First-principles data

| formula | symmetry | system | method | energy of Mn²⁺'s emission from r2SCAN+U [eV] |
|---|---|---|---|---|
| monoclinic NaCaAlTeO6 | P21 | ion: Mn2+, site: Ca | r2SCAN+U, scaled to measurement | 2.25 |